## barium nickel arsenide BaNi6As2 (No. 123)
r²SCAN results
ε_2 at 3 eV excluding the intraband (Drude) term: 7.9
ε_2 at 5 eV excluding the intraband (Drude) term: 6.1

## Nb3C2P (No. 194)
r²SCAN results
ε_2 at 0.5 eV excluding the intraband (Drude) term: 91
ε_2 at 0.75 eV excluding the intraband (Drude) term: 61
ε_2 at 1 eV excluding the intraband (Drude) term: 51
ε_2 at 1.25 eV excluding the intraband (Drude) term: 44
ε_2 at 1.5 eV excluding the intraband (Drude) term: 33
ε_2 at 2 eV excluding the intraband (Drude) term: 25